Computed values

compound; space group; functional; bare plasma frequency ω_pl [eV]; v_F,rms [×10⁵ m/s]; figure of merit ρ_0λ [×10⁻¹⁶ Ω m²]; ħω_p,min [eV]; ω_p,max [eV]; resistivity–mean free path product along the best axis [×10⁻¹⁶ Ω m²]
monoclinic AlCuY4; C2/c; r2SCAN meta-GGA; 2.09; 2.32; 28.3; 1.39; 3.03; 14.2